DFT results

Li2PbF6 (P-31m) by r²SCAN => unit-cell volume (9 atoms) 100.5 Å³
HgZrS$_2$ (R$\bar{3}$m) by PET-MAD-S 1.6 (machine-learned potential) => unit-cell volume (hexagonal axes, 12 atoms) 319.5 Å³
Rb$_2$SCl$_4$ (I4/mmm) by r²SCAN+rVV10 => unit-cell volume (Z = 2) 438.6 Å³, volume per atom 31.33 Å³
BiAu$_4$Ag (F$\bar{4}$3m) by r²SCAN => unit-cell volume 485.3 Å³, number of formula units Z 4, volume per atom 20.22 Å³
GaCoLa (P4/nmm) by r²SCAN => unit-cell volume (6 atoms) 130.0 Å³
Er2Ni2I (R-3m) by r²SCAN => unit-cell volume (hexagonal axes, 15 atoms) 341.1 Å³
rock salt SrPo by r²SCAN+rVV10 => unit-cell volume 316.3 Å³, number of formula units Z 4, volume per atom 39.54 Å³
rock-salt InAs (Fm-3m) by r²SCAN+SOC => unit-cell volume 183.4 Å³, number of atoms in the cell 8
AlSb by PET-OMat-S (machine-learned potential) => unit-cell volume (Z = 4) 241.8 Å³
Ta$_3$C$_2$ (P$\bar{3}$m1) by rev-vdW-DF2 => unit-cell volume 63.61 Å³, number of atoms in the cell 5
Ba$_2$BF$_7$ (I$\bar{4}$m2) by GGA-PBEsol => unit-cell volume (Z = 2) 326.8 Å³
Ni4Rh (I4/mmm) by r²SCAN => unit-cell volume (10 atoms) 113.3 Å³, volume per atom 11.33 Å³